compound	symmetry	functional	result
Ti5VC6	C2/m, No. 12	r2SCAN meta-GGA	unit cell volume 237.6 Å³; number of atoms in the cell 24
SrPdGe3	I4mm	r2SCAN+rVV10	unit cell volume 203.9 Å³; number of formula units Z 2
BaAgAs	P6_3/mmc, No. 194	PBE+D3	unit cell volume (Z = 2) 164.6 Å³
Ag2Ni3Sn2	R-3m, No. 166	AM05	unit cell volume (hexagonal axes, 21 atoms) 321.3 Å³
ZrPtSi	F-43m, No. 216	PET-OMat-S+D3(BJ) (machine-learned potential)	unit cell volume 223.3 Å³; number of atoms in the cell 12
TlMgF5	C2/c	r2SCAN meta-GGA	unit cell volume 388.6 Å³; number of formula units Z 4
NiOsIr2	I-4m2	r2SCAN meta-GGA	unit cell volume (Z = 2) 106.9 Å³
ordered Sn0.5Ge1.5C3	R3m, No. 160	r2SCAN+rVV10	unit cell volume (hexagonal axes) 349.7 Å³; number of atoms in the cell 30